Simulation summary

Sr2Mg6Ga3 in P-62m by r²SCAN -> mean Bader charge on strontium atoms 1.35 e, mean Bader charge on magnesium atoms 0.97 e, mean Bader charge on gallium atoms -2.83 e